First-principles data

When Ga2MgS2Te2 (C2, #5) is calculated with DFT-r2SCAN, the mean distance from the Mg site to its 4 nearest neighbours is 2.655 Å.